Calculations on Sr2Ag2CuO2Se2 in I4/mmm with PBEsol+DMFT yield an electronic heat capacity coefficient of 7.776 mJ/(mol K²).
With r2SCAN, we obtain for La2CoNiC (lanthanum cobalt nickel carbide) in No. 123 an energy above hull (E_hull) of 98 meV/atom, a cohesive energy (E_coh) of 5.12 eV atom⁻¹, a total density of states (TDOS) at EF of 0.48 per eV per atom, a γ_bare of 5.65 mJ/(mol K²) and a ρ of 6.76 g/cm^3.